DFT results

crystal  functional  interfacial energy γ [J/m²]
Pt contact to InAs(110)  DFT (r2SCAN)  -0.273
Hf contact to ZnTe(110)  DFT (r2SCAN)  0.437
Nb3Sn contact to Si(111)  DFT (r2SCAN)  0.08
WC contact to c-BN(001)  DFT (r2SCAN)  4.35